When the (001) surface of Tl2WO4 [C2221] is calculated with r2SCAN+rVV10, the valence band maximum below the vacuum level is 5.8 eV.
We ran r2SCAN+rVV10 on tetragonal BiOI [P4/nmm] and found that its Bi 6s electron count per atom (filled states) is 1.8, its centroid of the occupied Bi 6s PDOS (E_VBM = 0) is -9.13 eV, its Bi 6p electron count per atom (filled states) is 1.6, its centroid of the occupied Bi 6p PDOS (E_VBM = 0) is -3.89 eV, its O 2p electron count per atom (filled states) is 5.0 and its centroid of the occupied O 2p PDOS (E_VBM = 0) is -3.37 eV.